{"compound": "Ba2GeO3", "space_group": "Pm, monoclinic", "method": "r2SCAN meta-GGA", "unit cell volume (24 atoms) [Å³]": 473.3}
{"compound": "potassium trichloride (KCl3)", "space_group": "C2/m, monoclinic", "method": "r2SCAN+rVV10", "conventional cell volume (8 atoms) [Å³]": 221.6}
{"compound": "RbSn2Br5", "space_group": "I4/mcm, tetragonal", "method": "DFT (PBEsol)", "volume of the unit cell (Z = 4) [Å³]": 1006, "volume per atom [Å³]": 31.45}
{"compound": "nickel phosphorus triselenide (NiPSe3)", "space_group": "C2/m, monoclinic", "method": "r2SCAN+rVV10", "remark": "not the ground state", "unit cell volume [Å³]": 431.6, "number of formula units Z": 4, "volume per atom [Å³]": 21.58}
{"compound": "AlBN2", "space_group": "P-6m2", "method": "DFT-LDA", "unit cell volume [Å³]": 47.31, "number of formula units Z": 1, "volume per atom [Å³]": 11.83}
{"compound": "lead metagermanate (PbGeO3)", "space_group": "R-3, rhombohedral", "method": "r2SCAN+rVV10", "conventional cell volume (hexagonal axes, Z = 6) [Å³]": 450.9, "volume per atom [Å³]": 15.03}
{"compound": "ZrCuSiP", "space_group": "P4/nmm, tetragonal", "method": "r2SCAN meta-GGA", "unit cell volume [Å³]": 121.7, "number of atoms in the cell": 8}
{"compound": "CoNi3Si4", "space_group": "Pm, monoclinic", "method": "DFT (PBEsol)", "conventional cell volume [Å³]": 93.72, "number of atoms in the cell": 8}
{"compound": "CdC4N2H4Cl2", "space_group": "C2/m, monoclinic", "method": "PET-OMat-S (machine-learned potential)", "unit cell volume (Z = 2) [Å³]": 368.3, "volume per atom [Å³]": 14.17}
{"compound": "La3Si2C2", "space_group": "I4/mmm, tetragonal", "method": "SevenNet-l3i5 (machine-learned potential)", "volume of the conventional unit cell (Z = 2) [Å³]": 297.0, "volume per atom [Å³]": 21.21}
{"compound": "AlWCo4", "space_group": "F-43m", "method": "DFT (PBEsol)", "cell volume V [Å³]": 274.5, "number of atoms in the cell": 24}
{"compound": "MoReC", "space_group": "P6_3mc, hexagonal", "method": "r2SCAN meta-GGA", "cell volume V [Å³]": 71.40, "number of formula units Z": 2}
{"compound": "TaCoNiCu", "space_group": "Pmmm, orthorhombic", "method": "HSE06 hybrid DFT", "remark": "doubtful: a missing or small moment may come from starting with too little spin, or none", "cell volume V (4 atoms) [Å³]": 49.21, "volume per atom [Å³]": 12.30}
{"compound": "KInTe2", "space_group": "I4/mcm, tetragonal", "method": "DFT (PBE)", "unit-cell volume (Z = 4) [Å³]": 574.5}
{"compound": "Ba2SrTeO6", "space_group": "I4/m", "method": "r2SCAN meta-GGA", "volume of the conventional unit cell [Å³]": 318.0, "number of atoms in the cell": 20}
{"compound": "Y2CuAl", "space_group": "Fm-3m, cubic", "method": "HSE06 hybrid DFT", "unit-cell volume (Z = 4) [Å³]": 367.6, "volume per atom [Å³]": 22.98}
{"compound": "Ti3SiO8", "space_group": "Cmmm, orthorhombic", "method": "rigid-ion Morse (force field)", "volume of the conventional unit cell (Z = 2) [Å³]": 237.9, "volume per atom [Å³]": 9.914}
{"compound": "YMgAgAs2", "space_group": "P3m1, trigonal", "method": "r2SCAN+rVV10", "cell volume V (Z = 1) [Å³]": 109.0}
{"compound": "In3AlN4", "space_group": "P3m1", "method": "PBE+D3", "cell volume (8 atoms) [Å³]": 115.0, "volume per atom [Å³]": 14.37}
{"compound": "KMgAs", "space_group": "P4/nmm, tetragonal", "method": "r2SCAN meta-GGA", "unit cell volume [Å³]": 161.0, "number of formula units Z": 2}
{"compound": "La2Au2Al", "space_group": "P4/mbm, tetragonal", "method": "r2SCAN meta-GGA", "unit-cell volume (10 atoms) [Å³]": 258.7}
{"compound": "MgIr6Al5", "space_group": "Immm", "method": "r2SCAN meta-GGA", "cell volume V [Å³]": 324.7, "number of formula units Z": 2}
{"compound": "HfTi7Si7Ge", "space_group": "Pm, monoclinic", "method": "r2SCAN meta-GGA", "volume of the conventional unit cell [Å³]": 243.2, "number of formula units Z": 1}
{"compound": "Er3ScS6", "space_group": "P21/m", "method": "r2SCAN+rVV10", "cell volume V [Å³]": 426.6, "number of atoms in the cell": 20, "volume per atom [Å³]": 21.33}
{"compound": "Ca6Cd2As2S5", "space_group": "Cmmm, orthorhombic", "method": "r2SCAN meta-GGA", "unit cell volume (Z = 4) [Å³]": 1472}
{"compound": "GdY2SbO7", "space_group": "Cmcm, orthorhombic", "method": "r2SCAN meta-GGA", "unit cell volume (Z = 4) [Å³]": 587.4}
{"compound": "Sr8As5Cl", "space_group": "I-4, tetragonal", "method": "r2SCAN+rVV10", "volume of the conventional unit cell [Å³]": 834.1, "number of formula units Z": 2}
{"compound": "tetradymite-type Sb2SeTe2", "space_group": "R-3m", "method": "DFT-LDA", "unit cell volume (hexagonal axes) [Å³]": 430.5, "number of atoms in the cell": 15, "volume per atom [Å³]": 28.70}
{"compound": "YMn3AlGa3O12", "space_group": "R-3", "method": "r2SCAN+rVV10", "remark": "not the ground state", "unit cell volume (hexagonal axes, 60 atoms) [Å³]": 581.2, "volume per atom [Å³]": 9.687}
{"compound": "NiCuAl", "space_group": "P3m1", "method": "DFT-LDA", "cell volume V [Å³]": 34.80, "number of atoms in the cell": 3}
{"compound": "InGa6N7", "space_group": "R3m, rhombohedral", "method": "DFT (PBEsol)", "unit-cell volume (hexagonal axes) [Å³]": 500.8, "number of atoms in the cell": 42}
{"compound": "B2NAs", "space_group": "Amm2, orthorhombic", "method": "rVV10", "volume of the unit cell [Å³]": 335.3, "number of atoms in the cell": 24}